Calculated properties

YScCTe (space group P63mc)
functional: DFT (PBEsol)
electronic density of states near the Fermi level (within about 0.2 eV): 0.273 states/eV per atom
polycrystalline shear modulus in the Voigt-Reuss-Hill approximation: 58.77 GPa
isotropic Young's modulus in the Voigt–Reuss–Hill (VRH) scheme: 147.3 GPa
stiffness matrix element C11: 159.9 GPa
stiffness matrix element C12: 55.86 GPa
stiffness matrix element C13: 72.01 GPa

SrPdAl4 (space group Cmcm)
functional: DFT (r2SCAN)
interband imaginary permittivity ε″ at 3 eV: 12
interband imaginary permittivity ε″ at 5 eV: 5.1